{"compound": "WBrCl3", "space_group": "P-1", "method": "r2SCAN+U+rVV10 shifted to the HSE06 gap", "computed E_onset − Eg [eV]": 1.10, "energy at which direct absorption first reaches 10 per micrometre [eV]": 2.48, "direct optical absorption coefficient α at λ = 589 nm [per μm]": 0.18, "theoretical maximum power conversion efficiency of a 0.5 μm thick solar cell from direct absorption [%]": 14.0}
{"compound": "Cs2NiPd3F12", "space_group": "C2/m", "method": "r2SCAN+U shifted to the HSE06 gap", "computed E_onset − Eg [eV]": 0.10, "energy at which direct absorption first reaches 10 per micrometre [eV]": 2.83, "direct optical absorption coefficient α at λ = 589 nm [per μm]": 0.00, "theoretical maximum power conversion efficiency of a 0.5 μm thick solar cell from direct absorption [%]": 12.6}
{"compound": "Li3Y3NpTe8", "space_group": "R-3m, no. 166", "method": "r2SCAN+rVV10 shifted to the HSE06 gap", "computed E_onset − Eg [eV]": 0.29, "energy at which direct absorption first reaches 10 per micrometre [eV]": 2.09, "direct optical absorption coefficient α at λ = 589 nm [per μm]": 11, "theoretical maximum power conversion efficiency of a 0.5 μm thick solar cell from direct absorption [%]": 23.8}
{"compound": "VWO4", "space_group": "I4_1md, no. 109", "method": "r2SCAN+U shifted to the HSE06 gap", "computed E_onset − Eg [eV]": 0.09, "energy at which direct absorption first reaches 10 per micrometre [eV]": 1.48, "direct optical absorption coefficient α at λ = 589 nm [per μm]": 9.6, "theoretical maximum power conversion efficiency of a 0.5 μm thick solar cell from direct absorption [%]": 27.4}
{"compound": "TlHg2AlBr4", "space_group": "P1, no. 1", "method": "r2SCAN+rVV10 shifted to the HSE06 gap", "computed E_onset − Eg [eV]": 0.17, "energy at which direct absorption first reaches 10 per micrometre [eV]": 2.91, "direct optical absorption coefficient α at λ = 589 nm [per μm]": 0.00, "theoretical maximum power conversion efficiency of a 0.5 μm thick solar cell from direct absorption [%]": 7.6}
{"compound": "Nb2S2ICl", "space_group": "Imm2, no. 44", "method": "r2SCAN shifted to the HSE06 gap", "computed E_onset − Eg [eV]": 0.00, "energy at which direct absorption first reaches 10 per micrometre [eV]": 1.44, "theoretical maximum power conversion efficiency of a 0.5 μm thick solar cell from direct absorption [%]": 29.8}
{"compound": "K2CaMgAs2", "space_group": "P-4m2, no. 115", "method": "r2SCAN+rVV10 shifted to the HSE06 gap", "computed E_onset − Eg [eV]": 0.13, "energy at which direct absorption first reaches 10 per micrometre [eV]": 3.02, "direct optical absorption coefficient α at λ = 589 nm [per μm]": 1.3, "theoretical maximum power conversion efficiency of a 0.5 μm thick solar cell from direct absorption [%]": 19.0}
{"compound": "PdSe4S2Br2", "space_group": "P-1", "method": "r2SCAN+rVV10 shifted to the HSE06 gap", "computed E_onset − Eg [eV]": 0.22, "energy at which direct absorption first reaches 10 per micrometre [eV]": 2.71, "direct optical absorption coefficient α at λ = 589 nm [per μm]": 1.4, "theoretical maximum power conversion efficiency of a 0.5 μm thick solar cell from direct absorption [%]": 21.7}
{"compound": "Cs2TaNiSe4", "space_group": "C2/c, no. 15", "method": "r2SCAN+rVV10 shifted to the HSE06 gap", "computed E_onset − Eg [eV]": 0.00, "energy at which direct absorption first reaches 10 per micrometre [eV]": 4.16, "direct optical absorption coefficient α at λ = 589 nm [per μm]": 0.00, "theoretical maximum power conversion efficiency of a 0.5 μm thick solar cell from direct absorption [%]": 10.6}
{"compound": "FeSbSe", "space_group": "P2_1/c, no. 14", "method": "r2SCAN shifted to the HSE06 gap", "computed E_onset − Eg [eV]": 0.31, "energy at which direct absorption first reaches 10 per micrometre [eV]": 1.65, "direct optical absorption coefficient α at λ = 589 nm [per μm]": 25, "theoretical maximum power conversion efficiency of a 0.5 μm thick solar cell from direct absorption [%]": 24.1}
{"compound": "MgGa2Te2Se2", "space_group": "C2, no. 5", "method": "r2SCAN+rVV10 shifted to the HSE06 gap", "computed E_onset − Eg [eV]": 0.23, "energy at which direct absorption first reaches 10 per micrometre [eV]": 2.96, "direct optical absorption coefficient α at λ = 589 nm [per μm]": 0.00, "theoretical maximum power conversion efficiency of a 0.5 μm thick solar cell from direct absorption [%]": 11.1}
{"compound": "ordered TlI0.25Cl0.75", "space_group": "Cmmm, no. 65", "method": "r2SCAN+rVV10 shifted to the HSE06 gap", "computed E_onset − Eg [eV]": 0.35, "energy at which direct absorption first reaches 10 per micrometre [eV]": 3.82, "direct optical absorption coefficient α at λ = 589 nm [per μm]": 0.00, "theoretical maximum power conversion efficiency of a 0.5 μm thick solar cell from direct absorption [%]": 5.5}
{"compound": "ZnMn3O6", "space_group": "P21/c", "method": "r2SCAN+U shifted to the HSE06 gap", "computed E_onset − Eg [eV]": 0.05, "energy at which direct absorption first reaches 10 per micrometre [eV]": 3.40, "direct optical absorption coefficient α at λ = 589 nm [per μm]": 0.00, "theoretical maximum power conversion efficiency of a 0.5 μm thick solar cell from direct absorption [%]": 11.1}
{"compound": "Li2Ba2USe5", "space_group": "C2/m", "method": "r2SCAN+rVV10 shifted to the HSE06 gap", "computed E_onset − Eg [eV]": 0.30, "energy at which direct absorption first reaches 10 per micrometre [eV]": 2.99, "direct optical absorption coefficient α at λ = 589 nm [per μm]": 0.00, "theoretical maximum power conversion efficiency of a 0.5 μm thick solar cell from direct absorption [%]": 11.2}
{"compound": "YMoN3", "space_group": "Ama2", "method": "r2SCAN shifted to the HSE06 gap", "computed E_onset − Eg [eV]": 0.38, "energy at which direct absorption first reaches 10 per micrometre [eV]": 2.93, "direct optical absorption coefficient α at λ = 589 nm [per μm]": 0.00, "theoretical maximum power conversion efficiency of a 0.5 μm thick solar cell from direct absorption [%]": 12.0}
{"compound": "Rb2RhBr2F4", "space_group": "I4/mmm, no. 139", "method": "r2SCAN shifted to the HSE06 gap", "computed E_onset − Eg [eV]": 1.86, "energy at which direct absorption first reaches 10 per micrometre [eV]": 3.87, "direct optical absorption coefficient α at λ = 589 nm [per μm]": 0.50, "theoretical maximum power conversion efficiency of a 0.5 μm thick solar cell from direct absorption [%]": 6.0}
{"compound": "C30H32N6NiO4P2S4", "space_group": "P-1, no. 2", "method": "r2SCAN+rVV10 shifted to the HSE06 gap", "computed E_onset − Eg [eV]": 0.57, "direct optical absorption coefficient α at λ = 589 nm [per μm]": 0.00, "theoretical maximum power conversion efficiency of a 0.5 μm thick solar cell from direct absorption [%]": 7.7}
{"compound": "Cs2Ag2ThSe4", "space_group": "C2/m, no. 12", "method": "r2SCAN+rVV10 shifted to the HSE06 gap", "computed E_onset − Eg [eV]": 0.54, "energy at which direct absorption first reaches 10 per micrometre [eV]": 3.37, "direct optical absorption coefficient α at λ = 589 nm [per μm]": 0.023, "theoretical maximum power conversion efficiency of a 0.5 μm thick solar cell from direct absorption [%]": 9.7}
{"compound": "Rb2NiPd2S4", "space_group": "Fmmm, no. 69", "method": "r2SCAN shifted to the HSE06 gap", "computed E_onset − Eg [eV]": 0.35, "energy at which direct absorption first reaches 10 per micrometre [eV]": 2.69, "direct optical absorption coefficient α at λ = 589 nm [per μm]": 0.00, "theoretical maximum power conversion efficiency of a 0.5 μm thick solar cell from direct absorption [%]": 12.9}
{"compound": "SrLaBi2S6", "space_group": "P21/c", "method": "r2SCAN shifted to the HSE06 gap with spin–orbit coupling", "computed E_onset − Eg [eV]": 0.53, "energy at which direct absorption first reaches 10 per micrometre [eV]": 2.22, "direct optical absorption coefficient α at λ = 589 nm [per μm]": 8.9, "theoretical maximum power conversion efficiency of a 0.5 μm thick solar cell from direct absorption [%]": 17.3}
{"compound": "K2Ag2SnSe4", "space_group": "P2/c, no. 13", "method": "r2SCAN+rVV10 shifted to the HSE06 gap", "computed E_onset − Eg [eV]": 0.05, "energy at which direct absorption first reaches 10 per micrometre [eV]": 2.65, "direct optical absorption coefficient α at λ = 589 nm [per μm]": 3.9, "theoretical maximum power conversion efficiency of a 0.5 μm thick solar cell from direct absorption [%]": 25.1}
{"compound": "NaLi2NpS4", "space_group": "I-4m2, no. 119", "method": "r2SCAN shifted to the HSE06 gap", "computed E_onset − Eg [eV]": 0.11, "energy at which direct absorption first reaches 10 per micrometre [eV]": 1.73, "direct optical absorption coefficient α at λ = 589 nm [per μm]": 20, "theoretical maximum power conversion efficiency of a 0.5 μm thick solar cell from direct absorption [%]": 27.2}
{"compound": "Dy4Te3S4", "space_group": "C2/m", "method": "r2SCAN+rVV10 shifted to the HSE06 gap", "remark": "4f levels left out", "computed E_onset − Eg [eV]": 0.03, "energy at which direct absorption first reaches 10 per micrometre [eV]": 2.26, "direct optical absorption coefficient α at λ = 589 nm [per μm]": 1.6, "theoretical maximum power conversion efficiency of a 0.5 μm thick solar cell from direct absorption [%]": 20.2}
{"compound": "Tl4RhSbCl12", "space_group": "P4/mmm, no. 123", "method": "r2SCAN+rVV10 shifted to the HSE06 gap", "computed E_onset − Eg [eV]": 0.40, "energy at which direct absorption first reaches 10 per micrometre [eV]": 2.06, "theoretical maximum power conversion efficiency of a 0.5 μm thick solar cell from direct absorption [%]": 14.3}
{"compound": "Cs2AmCl8", "space_group": "C2/m", "method": "r2SCAN+rVV10 shifted to the HSE06 gap", "computed E_onset − Eg [eV]": 0.03, "energy at which direct absorption first reaches 10 per micrometre [eV]": 3.34, "direct optical absorption coefficient α at λ = 589 nm [per μm]": 0.00, "theoretical maximum power conversion efficiency of a 0.5 μm thick solar cell from direct absorption [%]": 16.2}
{"compound": "K2UOS3", "space_group": "Immm, no. 71", "method": "r2SCAN shifted to the HSE06 gap with spin–orbit coupling", "computed E_onset − Eg [eV]": 0.09, "energy at which direct absorption first reaches 10 per micrometre [eV]": 2.33, "direct optical absorption coefficient α at λ = 589 nm [per μm]": 5.6, "theoretical maximum power conversion efficiency of a 0.5 μm thick solar cell from direct absorption [%]": 31.0}
{"compound": "Ce2Br2Cl3", "space_group": "C2/m, no. 12", "method": "r2SCAN+U shifted to the HSE06 gap", "computed E_onset − Eg [eV]": 0.05, "energy at which direct absorption first reaches 10 per micrometre [eV]": 1.15, "direct optical absorption coefficient α at λ = 589 nm [per μm]": 4.1, "theoretical maximum power conversion efficiency of a 0.5 μm thick solar cell from direct absorption [%]": 26.1}
{"compound": "ordered In0.25Ga0.75N", "space_group": "P3m1, no. 156", "method": "r2SCAN shifted to the HSE06 gap", "computed E_onset − Eg [eV]": 0.05, "energy at which direct absorption first reaches 10 per micrometre [eV]": 3.29, "direct optical absorption coefficient α at λ = 589 nm [per μm]": 2.2, "theoretical maximum power conversion efficiency of a 0.5 μm thick solar cell from direct absorption [%]": 23.1}
{"compound": "Rb2FeTe3O12", "space_group": "R-3m, no. 166", "method": "r2SCAN shifted to the HSE06 gap", "computed E_onset − Eg [eV]": 0.15, "energy at which direct absorption first reaches 10 per micrometre [eV]": 3.02, "direct optical absorption coefficient α at λ = 589 nm [per μm]": 0.39, "theoretical maximum power conversion efficiency of a 0.5 μm thick solar cell from direct absorption [%]": 23.7}
{"compound": "BaBi2O6", "space_group": "Fddd, no. 70", "method": "r2SCAN shifted to the HSE06 gap", "computed E_onset − Eg [eV]": 0.57, "energy at which direct absorption first reaches 10 per micrometre [eV]": 3.54, "direct optical absorption coefficient α at λ = 589 nm [per μm]": 0.00, "theoretical maximum power conversion efficiency of a 0.5 μm thick solar cell from direct absorption [%]": 6.3}
{"compound": "Cu3NbTe3S", "space_group": "R3m, no. 160", "method": "r2SCAN+rVV10 shifted to the HSE06 gap", "computed E_onset − Eg [eV]": 0.81, "energy at which direct absorption first reaches 10 per micrometre [eV]": 2.49, "direct optical absorption coefficient α at λ = 589 nm [per μm]": 0.00, "theoretical maximum power conversion efficiency of a 0.5 μm thick solar cell from direct absorption [%]": 10.5}
{"compound": "TlHg2PdBr8", "space_group": "P-1, no. 2", "method": "r2SCAN+rVV10 shifted to the HSE06 gap", "computed E_onset − Eg [eV]": 0.06, "energy at which direct absorption first reaches 10 per micrometre [eV]": 0.73, "theoretical maximum power conversion efficiency of a 0.5 μm thick solar cell from direct absorption [%]": 19.6}